First-principles data

Ca2IrGa2 [C2/c] by r2SCAN → states at Fermi level with spin-orbit coupling 0.62 per eV per atom
SnIrNiSc [F-43m, cubic] by r2SCAN → states at Fermi level with spin-orbit coupling 0.41 per eV per atom
CrWV2 [Fm-3m, cubic] by r2SCAN → states at Fermi level with spin-orbit coupling 0.72 per eV per atom, cohesive energy with spin-orbit coupling 5.06 eV/atom
Cu2AuZnAl [P21/m] by r2SCAN → states at Fermi level with spin-orbit coupling 0.30 per eV per atom
Ag2PtY [I4/mmm, tetragonal] by r2SCAN → states at Fermi level with spin-orbit coupling 0.32 per eV per atom
MgIr2Si2 [I4/mmm] by r2SCAN → states at Fermi level with spin-orbit coupling 0.37 per eV per atom, cohesive energy with spin-orbit coupling 5.40 eV/atom
Pd2Ni2TiHf2As4 [Pm, monoclinic] by r2SCAN → states at Fermi level with spin-orbit coupling 0.18 per eV per atom
Sn5Se7 [C2/m, monoclinic] by r2SCAN+rVV10 → states at Fermi level with spin-orbit coupling 0.19 per eV per atom
Cu3TiTe3Se [R3m] by r2SCAN+rVV10 → states at Fermi level with spin-orbit coupling 0.86 per eV per atom
Ta2VPd9 [P4/mmm] by r2SCAN → states at Fermi level with spin-orbit coupling 0.23 per eV per atom
Pt3Ni4V2 [C2/m, monoclinic] by r2SCAN → states at Fermi level with spin-orbit coupling 0.78 per eV per atom, cohesive energy with spin-orbit coupling 5.12 eV/atom
HfPd5Zn4 [P4/mmm] by r2SCAN → states at Fermi level with spin-orbit coupling 0.40 per eV per atom
NiBiSe [P213, cubic] by r2SCAN → states at Fermi level with spin-orbit coupling 0.53 per eV per atom
AuNb2C [P63/mmc, hexagonal] by r2SCAN → states at Fermi level with spin-orbit coupling 0.53 per eV per atom
ZnIr3RhB3 [Pmmm, orthorhombic] by r2SCAN → states at Fermi level with spin-orbit coupling 0.31 per eV per atom, cohesive energy with spin-orbit coupling 5.87 eV/atom
RhIn6Bi2 [P-62m] by r2SCAN+rVV10 → states at Fermi level with spin-orbit coupling 0.43 per eV per atom
Pd2IrSc8 [C2/m, monoclinic] by r2SCAN → states at Fermi level with spin-orbit coupling 0.79 per eV per atom
Au3Ag2S3 [C2, monoclinic] by r2SCAN+rVV10 → states at Fermi level with spin-orbit coupling 0.49 per eV per atom
Au4GeBi5 [C2/m, monoclinic] by r2SCAN+rVV10 → states at Fermi level with spin-orbit coupling 0.46 per eV per atom
AuRh2Ti [P4/mmm, tetragonal] by r2SCAN → states at Fermi level with spin-orbit coupling 0.70 per eV per atom
AgIrLa4 [F-43m, cubic] by r2SCAN → states at Fermi level with spin-orbit coupling 0.94 per eV per atom
Pu4Sb2AsN2 [C2/m, monoclinic] by r2SCAN → states at Fermi level with spin-orbit coupling 0.82 per eV per atom
SnLaTe [I4/mmm, tetragonal] by r2SCAN+rVV10 → states at Fermi level with spin-orbit coupling 0.60 per eV per atom
ZnPtCa2 [P4/mmm, tetragonal] by r2SCAN → states at Fermi level with spin-orbit coupling 0.54 per eV per atom, cohesive energy with spin-orbit coupling 3.26 eV/atom